Simulation summary

* SiCO4 [P1]: r2SCAN transverse speed of sound in a polycrystal 4.134 km/s, elastic Debye temperature 600.7 K
* Th5Pb3 [P63/mcm]: r2SCAN mean interband ε2 from 800 to 2500 nm 36
* (NH4)4(CO3)(HCO3)2·H2O [Fmm2]: r2SCAN+rVV10 theoretical band gap 5.31 eV
* La2Ir2Cu [Immm]: r2SCAN elastic constant (C11) 165 GPa, elastic constant (C12) 95.0 GPa, elastic constant (C13) 83.2 GPa, elastic constant (C22) 171 GPa, elastic constant (C23) 72.2 GPa, elastic constant (C33) 169 GPa
* PtAl [P3m1]: LDA density of states within about 0.2 eV of the Fermi level 0.386 states/eV per atom
* WC [P4/nmm]: r2SCAN density 15.53 g/cm³, mean distance to the nearest neighbour 2.170 Å, lattice constant a 3.044 Å, lattice constant c 4.521 Å, mean distance from the C site to its 14 nearest neighbours 2.654 Å; vs experimental value: WC (α, hexagonal, P-6m2): density 15.7 g/cm³ (293 K)
* Rb3BiPu2O9 [P3m1]: r2SCAN energy above hull 38 meV/atom, cohesive energy 4.72 eV/atom, density 7.42 g/cm³, formation energy with spin-orbit coupling -2.313 eV/atom
* CrB-type MoB, -1.6% biaxial strain in the (001) plane: r2SCAN lowest optical phonon at the zone centre (negative if imaginary) 221.3 cm⁻¹